1. Al2In2AsBi3 (Pmm2, No. 25): HSE06 unit cell volume (8 atoms) 259.2 Å³
2. AgTaO3 (R-3c): MACE-MPA-0 (machine-learned potential) unit cell volume (hexagonal axes) 375.2 Å³, number of formula units Z 6, volume per atom 12.51 Å³
3. TaFe4Ir (P3m1, No. 156): r²SCAN unit cell volume 79.98 Å³, number of atoms in the cell 6
4. GaTeCl (P3m1, No. 156): HSE06+D3 unit cell volume 89.55 Å³, number of atoms in the cell 3